According to MACE-MPA-0+D3(BJ) (machine-learned potential), BaTiO2S [P4/mmm] has a volume of the unit cell of 79.97 Å³ and a number of formula units Z of 1.

At the r2SCAN level, K2PtSb2 [Cmcm] shows a unit cell volume (Z = 4) of 663.2 Å³.

At the r2SCAN level, La$_2$IrGe$_3$ [Pmm2, no. 25] shows a unit cell volume (Z = 1) of 139.1 Å³.

According to PBEsol, In3GaN2As2 [Pmm2] has a cell volume V of 158.9 Å³, a number of formula units Z of 1 and a volume per atom of 19.87 Å³.